| crystal | symmetry | method | remark | result |
|---|---|---|---|---|
| ZrCuS2 | #156 | the RPA on formation and cohesion (on r²SCAN's orbitals) | from hcp Zr | E_f (RPA) -1.15 eV/atom |
| AlGe | Pbca | the RPA on formation and cohesion (on r²SCAN's orbitals) | - | E_f (RPA) -0.01 eV/atom; E_coh (RPA) 3.55 eV/atom |